Computed values

HfCo2Au intermetallic [P4/mmm] was studied in DFT (r2SCAN), where its Hf-5d N(EF) per eV per Hf atom equals 0.071, its Co-3d N(EF) per eV per Co atom equals 0.43 and its Au-5d N(EF) per eV per Au atom equals 0.048. Within DFT (r2SCAN), Ni4Zn3 intermetallic [R-3] (remark: elastically unstable) is found to have a mass per unit volume of 8.98 g cm⁻³. Ca7Mn7O22SrTi [Cm] was studied in r2SCAN+U, where its Vzz at the Sr nucleus equals 8.90 ×10²¹ V/m², its electric field gradient asymmetry η at the strontium nucleus equals 0.45, its magnitude of the Sr quadrupole coupling constant equals 65.6 MHz, its highest zero-field quadrupole resonance frequency of the Sr nuclei equals 10.8 MHz, its Vzz at the Ti nucleus equals 6.44 ×10²¹ V/m² and its electric field gradient asymmetry η at the titanium nucleus equals 0.08. MoB2S4 [P63/mmc] was studied in r2SCAN+rVV10, where its bulk modulus equals 59 GPa. Y4As3 [R-3m] was studied in DFT (r2SCAN), where its magnetic moment per atom equals 0.00 Bohr magnetons per atom. Ti2VSSe5 [P3m1] (+4.5% shear strain between [11-20] and [1-100]) was studied in DFT (LDA), where its DOS near EF (about ±0.2 eV) equals 0.411 states/eV per atom, its spin polarization ratio near the Fermi energy equals 26.74 % and its maximum site-projected spin moment equals 1.056 Bohr magnetons. As2La3P [Immm] was studied in DFT (r2SCAN), where its enthalpy of formation equals -1.85 eV per atom. MgY2GeO6 [R-3] was studied in DFT (r2SCAN), where its lowest q = 0 optical phonon frequency ν_opt (minus sign if imaginary) equals 64.91 cm⁻¹.